At the GGA-PBEsol level, cubic InCo2Mn (Fm-3m) shows a cell volume (Z = 4) of 204.2 Å³.
According to PET-MAD-S 1.6 (machine-learned potential), monoclinic Mo2WGe2Si4 (C2/m) has a volume of the conventional unit cell (18 atoms) of 249.5 Å³.
At the r²SCAN level, tetragonal Nb5Sb4 (I4/m) shows a volume of the unit cell of 386.3 Å³, a number of atoms in the cell of 18 and a volume per atom of 21.46 Å³.
According to SevenNet-l3i5 (machine-learned potential), PtNi5 (C2/m) has a volume of the unit cell (Z = 2) of 142.1 Å³.
According to r2SCAN+rVV10, Mg2Ge3ZnO6 (Pm) has a cell volume V of 155.1 Å³ and a number of formula units Z of 1.
According to r²SCAN, rhombohedral LaSrON (R3m) has a conventional cell volume (hexagonal axes, Z = 3) of 217.7 Å³ and a volume per atom of 18.14 Å³.
At the GGA-PBEsol level, Ca2LiGe3Al4 (P-4m2) shows a volume of the unit cell (10 atoms) of 197.0 Å³ and a volume per atom of 19.70 Å³.
According to r2SCAN+rVV10, Cs2SrHgBr6 (Fm-3m) has a unit cell volume of 1503 Å³, a number of formula units Z of 4 and a volume per atom of 37.57 Å³.
According to r²SCAN, orthorhombic PtPd3Ti4 (Fmm2) has a volume of the unit cell (Z = 4) of 495.2 Å³.
According to r2SCAN+rVV10, La2CuInSe5 (Cmc21) has a unit cell volume (36 atoms) of 865.1 Å³.
At the GGA-PBE level, trigonal lithium zirconium nitride (P-3m1) shows a volume of the conventional unit cell of 51.16 Å³ and a number of atoms in the cell of 5.
According to GGA-PBEsol, NbWRuC3 (Amm2) has a cell volume V (12 atoms) of 123.8 Å³ and a volume per atom of 10.32 Å³.
At the HSE level, Au3Sb2 (Ibam) shows a unit cell volume of 448.4 Å³ and a number of formula units Z of 4.
At the GGA-PBEsol level, KBaInP2 (P-4m2) shows a cell volume (5 atoms) of 187.7 Å³ and a volume per atom of 37.54 Å³.
At the r²SCAN level, monoclinic Bi2CaS3O (Cm) shows a unit-cell volume of 350.6 Å³, a number of formula units Z of 2 and a volume per atom of 25.04 Å³.
At the HSE level, rhombohedral InScMgSiO6 (R3) shows a unit cell volume (hexagonal axes, Z = 3) of 305.9 Å³.
According to PET-OMAD-S (machine-learned potential), cubic PtAu7 (Fm-3m) has a unit-cell volume (32 atoms) of 532.2 Å³.
At the r2SCAN+D3(BJ)+SOC level, monoclinic AuMgCsSe2 (P2/c) shows a conventional cell volume of 291.4 Å³ and a number of atoms in the cell of 10.
At the PET-OMAD-S (machine-learned potential) level, cubic trinickel tetrasulfide (Fd-3m) shows a volume of the conventional unit cell (Z = 8) of 802.3 Å³.
At the r²SCAN level, tetragonal Sn2AuPdCu2 (P4/nmm) shows a volume of the unit cell (12 atoms) of 207.7 Å³.
At the r²SCAN level, Na14Cd3Sb4O20 (P-1) shows a volume of the unit cell of 506.8 Å³ and a number of atoms in the cell of 41.
According to GGA-PBEsol, PbHgSSe (P3m1) has a cell volume V of 124.5 Å³ and a number of formula units Z of 1.
According to LDA, Pt3CoSi4 (P21/m) has a unit-cell volume of 221.0 Å³ and a number of formula units Z of 2.
At the HSE level, CsLaW2O8 (P4/nnc) shows a cell volume (Z = 2) of 423.4 Å³ and a volume per atom of 17.64 Å³.
According to r²SCAN, ScTaO4 (C2/c) has a unit cell volume of 264.0 Å³, a number of formula units Z of 4 and a volume per atom of 11.00 Å³.
At the WC level, cubic SnPb (Pm-3m) shows a unit-cell volume (Z = 1) of 56.10 Å³.
At the PET-OMat-S (machine-learned potential) level, tetragonal SnIn4Au2 (I4mm) shows a cell volume of 344.1 Å³ and a number of formula units Z of 2.
At the PBE+D2 level, bcc tin (Im-3m) shows a conventional cell volume of 55.24 Å³ and a number of atoms in the cell of 2.
At the SevenNet-l3i5 (machine-learned potential) level, rhombohedral Co9MoTa2 (R-3m) shows a volume of the conventional unit cell (hexagonal axes, 36 atoms) of 427.3 Å³.
According to HSE, LiCa4B3N6 (Im-3m) has a cell volume (Z = 2) of 356.7 Å³.
At the r²SCAN level, tetragonal SnAg5Mg2 (P4/mmm) shows a cell volume of 146.8 Å³ and a number of formula units Z of 1.
According to r2SCAN-L, orthorhombic CuPtPS2 (Cmc2_1) has a volume of the conventional unit cell of 336.8 Å³ and a number of atoms in the cell of 20.